DFT results

We ran r2SCAN on Zn3Sn3Sb5P (Cm) and found that its mean distance from P to its 4 nearest neighbours is 2.407 Å and its mean distance from Sb to its 4 nearest neighbours is 2.776 Å.